Computed values

With GGA-PBEsol, we obtain for tetragonal Ni-Cu-Zn-Al compound NiCuZnAl (space group #99) (fixed PdCuZnAl cell) a ρph(300 K) in the ab plane of 9.016 micro-ohm cm, a phonon-limited resistivity along the c axis at 300 K of 10.32 micro-ohm cm, a λe-ph of 0.409 and an electronic MFP λe (T = 300 K) of 10.28 nm. With r²SCAN, we obtain for hexagonal nickel zinc silicide (Ni3ZnSi2) (space group #191) a ρph(300 K) in the ab plane of 40.11 micro-ohm cm, a phonon-limited resistivity along the c axis at 300 K of 6.888 micro-ohm cm, a λe-ph of 0.314 and an electronic MFP λe (T = 300 K) of 7.348 nm.